compound & space group & functional & field gradient Vzz (Sb) [×10²¹ V/m²] & field gradient's asymmetry (Sb) & quadrupole coupling size (Sb) [MHz] & highest NQR line (Sb) [MHz] \\
\hline
Hf$_{4}$AuSb (hafnium gold antimonide) & C2/m & r2SCAN meta-GGA & 11.3 & 0.58 & 149 & 42.3 \\